Calculations on Ta3Nb2CN4 in P3m1 with r2SCAN+SOC yield a ΔH_f of -1.14 eV atom⁻¹.